Calculated properties

Calculations on VAlO<sub>4</sub> [P2/c, no. 13] with r2SCAN yield a conduction-band Fröhlich electron–phonon coupling constant of 2.62, an electron-polaron binding energy E<sub>b</sub> of 246 meV, a Fröhlich coupling constant α for holes of 1.88 and a polaron binding energy E<sub>p</sub> (holes) of 175 meV. Calculations on NiAgK<sub>2</sub>Cl<sub>6</sub> [I4/m, no. 87] with r²SCAN+U shifted to the HSE06 gap yield an ordinary-ray index of refraction at a wavelength of 589 nm of 2.34 and a n<sub>c</sub>(589 nm) of 1.29.